compound & symmetry & system & method & result \\
\hline
MoMn$_2$Al$_5$ & I4/mmm, No. 139 & - & DFT-r2SCAN & N(E) within ~0.2 eV of E$_F$ 0.433 states/eV per atom; degree of spin polarisation around E$_F$ 19.20 %; max. atomic spin moment m$_s$ 2.802 Bohr magnetons \\
LiZrSe2 & P-3m1 & +1.5% uniaxial strain along [0001] & r2SCAN+SOC & N(E) within ~0.2 eV of E$_F$ 0.407 states/eV per atom; mean Fermi speed 5.132 10⁵ m/s; E$_{strained}$ − E$_{unstrained}$ 1.204 meV/atom; tension-positive uniaxial stress 1.258 GPa \\
TaNb$_2$Mo$_3$ & Cmm2, No. 35 & (010)-oriented surface, 11.4 Å thin film & DFT-HSE06 & N(E) within ~0.2 eV of E$_F$ 0.691 states/eV per atom \\
LaCu$_2$B$_2$C & I4/mmm, No. 139 & - & WC & N(E) within ~0.2 eV of E$_F$ 0.426 states/eV per atom \\